Formula & Space group & System & Method & Site-averaged iridium 4f7/2 XPS binding energy calculated with a core hole [eV] & Range of Ir 4f7/2 core-level binding energies across sites [eV] \\
\hline
LiTiIr2 & Fm-3m & element: Ir & r²SCAN, with a core hole & 59.79 & 0.00 \\